Calculated properties

Formula & Method & Remark & ρ [g/cc] \\
\hline
a-FeNiB (atomic ratio Fe:Ni:B = 59:17:24) & DFT (r2SCAN) & a learned potential made the glass & 7.48 \\